Calculated properties

r²SCAN gives ZrRhPdCu (#216) a density of states at the Fermi energy of 0.44 per eV per atom. r²SCAN gives NiRh4ZnAl2 (#123) a density of states at the Fermi energy of 0.35 per eV per atom. r²SCAN+rVV10 predicts that GdPtBi (#216) has a density of states at the Fermi energy of 0.009 per eV per atom. r²SCAN gives Ti6Nb5Pd (#71) a density of states at the Fermi energy of 1.41 per eV per atom.